Calculated properties

Zn5S4Te [I-4, #82] by r2SCAN+D3(BJ) => ΔHf -0.90 eV atom⁻¹
Bi2CuO3(SO4) [C2/c, #15] by r²SCAN => ΔHf -1.35 eV atom⁻¹
BaSrNi2Zn2Si2Ge2 [C222], 1 + 1 superlattice by LDA (remark: doubtful: it includes the strain energy of another functional's geometry) => ΔHf -0.44 eV atom⁻¹
Ra2CuO2Cl [R-3m, #166] by r2SCAN+U+rVV10 => ΔHf -2.27 eV atom⁻¹
RbTaSi3O9 [P-6c2] by r²SCAN => ΔHf -3.02 eV atom⁻¹
CsCuSeBr6 [C2, #5] by r2SCAN+rVV10 => ΔHf -0.58 eV atom⁻¹
AgCuPO4 [Pbca] by r²SCAN => ΔHf -1.50 eV atom⁻¹
Hf2SnC MAX phase by PBEsol => ΔHf -0.85 eV atom⁻¹
AuSnBi [P3m1, #156] by RPA@r2SCAN (remark: doubtful: it includes the strain energy of another functional's geometry) => ΔHf 0.00 eV atom⁻¹
Mg2GaGe [P21/m, #11] by r²SCAN => ΔHf -0.18 eV atom⁻¹
CsSc(SeO3)2 [Pnma, #62] by r²SCAN => ΔHf -1.89 eV atom⁻¹
Ni3(PO4)2 [P21/c] by r²SCAN => ΔHf -1.86 eV atom⁻¹